Computed values

Q: What does r2SCAN+U+rVV10 give for CrRhBr6 (C2)?
A: The mean vibrational wavenumber of the Cr sublattice is 235 cm-1, the mean vibrational wavenumber of the Rh sublattice is 196 cm-1 and the mean vibrational wavenumber of the Br sublattice is 132 cm-1.

Q: What does r2SCAN+rVV10 give for ZrOTe (P4/nmm)?
A: The mean vibrational wavenumber of the Zr sublattice is 186 cm-1, the mean vibrational wavenumber of the O sublattice is 443 cm-1 and the mean vibrational wavenumber of the Te sublattice is 106 cm-1.

Q: What does r²SCAN give for soddyite (U2SiO8·2H2O)?
A: The mean vibrational wavenumber of the U sublattice is 146 cm-1, the mean vibrational wavenumber of the H sublattice is 1629 cm-1, the mean vibrational wavenumber of the Si sublattice is 575 cm-1 and the mean vibrational wavenumber of the O sublattice is 430 cm-1.

Task: estimate the r2SCAN+U result for Sr4Fe4O11 (Cmmm).
Answer: mean vibrational wavenumber of the Sr sublattice 135 cm-1, mean vibrational wavenumber of the Fe sublattice 282 cm-1 and mean vibrational wavenumber of the O sublattice 375 cm-1

Q: What does r2SCAN+U give for SrLa3Mn3CrO12 (R3)?
A: The mean vibrational wavenumber of the Sr sublattice is 136 cm-1, the mean vibrational wavenumber of the La sublattice is 125 cm-1, the mean vibrational wavenumber of the Mn sublattice is 313 cm-1, the mean vibrational wavenumber of the Cr sublattice is 321 cm-1 and the mean vibrational wavenumber of the O sublattice is 381 cm-1.

Q: What does r2SCAN+rVV10 give for ErCl3 (C2/m)?
A: The mean vibrational wavenumber of the Er sublattice is 106 cm-1 and the mean vibrational wavenumber of the Cl sublattice is 174 cm-1.

Q: What does r²SCAN give for La6Cu6O17 (P312)?
A: The mean phonon frequency is 303 cm-1, the Debye characteristic temperature from the first moment of the phonon spectrum is 580 K, the largest gap in the phonon spectrum is 8 cm-1, the zero-point energy is 56.3 meV atom⁻¹ and the isochoric specific heat capacity (298 K) is 0.397 J g⁻¹ K⁻¹.

Q: What does r2SCAN+rVV10 give for Ba2MgP2 (Cmc21)?
A: The mean vibrational wavenumber of the Ba sublattice is 88 cm-1, the mean vibrational wavenumber of the Mg sublattice is 223 cm-1 and the mean vibrational wavenumber of the P sublattice is 209 cm-1.

Q: What does r2SCAN+U give for Ca2Fe2O7 (Imma)?
A: The mean phonon frequency is 343 cm-1, the Debye characteristic temperature from the first moment of the phonon spectrum is 659 K, the largest gap in the phonon spectrum is 0 cm-1, the zero-point energy is 63.9 meV atom⁻¹ and the isochoric specific heat capacity (298 K) is 0.707 J g⁻¹ K⁻¹.

Task: estimate the r2SCAN+rVV10 result for CuSe6F2 (P-1).
Answer: mean phonon frequency 164 cm-1, Debye characteristic temperature from the first moment of the phonon spectrum 315 K, largest gap in the phonon spectrum 171 cm-1, zero-point energy 30.5 meV atom⁻¹ and isochoric specific heat capacity (298 K) 0.363 J g⁻¹ K⁻¹

Task: estimate the r²SCAN result for KLaFe(CN)6 (P-31c).
Answer: mean vibrational wavenumber of the K sublattice 111 cm-1, mean vibrational wavenumber of the La sublattice 109 cm-1, mean vibrational wavenumber of the Fe sublattice 356 cm-1, mean vibrational wavenumber of the C sublattice 735 cm-1 and mean vibrational wavenumber of the N sublattice 534 cm-1